Simulation summary

| crystal | method | unrelaxed work of separation [J/m²] | spacing [Å] | work function of the contact [eV] | change of vacuum level on adding the sheet [eV] |
|---|---|---|---|---|---|
| TaS₂ contact to 1L-SnSe | r2SCAN+rVV10 | 0.441 | 3.058 | 6.115 | -1.198 |